## BiInSe3 (bismuth indium selenide) (#12), atomically thin sheet, thickness 1 layer
PBE+D3(BJ) results
cleaving energy: 0.4 J m-2

## LiCr5Se8 (lithium chromium selenide) (#12)
r2SCAN results
largest atomic magnetic moment: 3.31 μ_B
μ0M: 0.62 T
magnitude of the spin polarization at the Fermi level: 90 %
E(lowest non-FM order) − E(FM): 37 meV per magnetic atom